First-principles data

We ran GGA-PBEsol on TiMoMn4 (F-43m) and found that its calculated band gap is 0.00 eV.
When MnPu2N2Te2 (C2/m) is calculated with HSE, the calculated band gap is 0.00 eV.
We ran HSE on KPaTe2 (R-3m) and found that its calculated band gap is 0.00 eV.
We ran DFT-LDA on MoSbF6 (P-3) (remark: not the ground state; doubtful: the cells may be in different spin or electronic states, so their differences needn't come from the stated change) and found that its calculated band gap is 0.27 eV.